Calculated properties

With PBEsol, we obtain for Br6In2KLu in R3, #146 an E_form of -1.4 eV atom⁻¹.